Calculated properties

Formula  Symmetry  Functional  Result
Na-Tm-Tl compound Na$_2$TmTl$_5$  P4/mmm  r2SCAN meta-GGA  volumetric mass density 9.62 g/cc; energy above the convex hull of competing phases 39 meV atom⁻¹; N(E$_F$) 0.43 per eV per atom
Co$_5$H$_3$ (cobalt hydride)  C2/m  GGA-PBE  volumetric mass density 8.25 g/cc; energy above the convex hull of competing phases 43 meV atom⁻¹; atomisation energy per atom 3.95 eV per atom; N(E$_F$) 0.70 per eV per atom